r²SCAN, harmonic, at constant volume gives LiAsN2 in I-42d a harmonic phonon specific heat C_ph at 298 K using the r2SCAN functional of 66.4 J/(mol K).

r2SCAN gives tetragonal lutetium nickel borocarbide (LuNi₂B₂C) in I4/mmm, no. 139 a superconducting gap Δ of 3.3 meV, a superconducting gap spread of 83 %, a London magnetic penetration depth of 60 nm, a coherence length in the superconducting state of 12 nm, a phonon-enhanced Sommerfeld coefficient of 18 mJ/(K² mol of formula units) and a density of states at the Fermi level for both spins of 0.58 per eV per atom. In the lab, LuNi2B2C (I4/mmm) shows a Sommerfeld coefficient of 19.5 mJ/(mol K²) (single crystal).

PBEsol+DMFT gives Ti6Bi2O in C2/m a Sommerfeld coefficient γ of 24.228 mJ/(mol K²).

r2SCAN gives tetragonal TaTi₂Ge in P4/mmm, no. 123 an E_hull of 117 meV atom⁻¹, an E_coh per atom of 5.69 eV per atom, an electronic DOS g(E_F) of 0.77 per eV per atom, an unenhanced Sommerfeld coefficient γ of 7.32 mJ/(mol K²), a theoretical density of 8.87 g/cc and a formation energy per atom including spin-orbit coupling of -0.389 eV per atom.